Calculated properties

[GW (G0W0@r2SCAN)] C2H6Br2SSe [P21/c], at 1 GPa: theoretical smallest direct gap = 4.120 eV
[PBEsol] Ag4InSn2Sb [#25]: enthalpy of formation = 0.0 eV atom⁻¹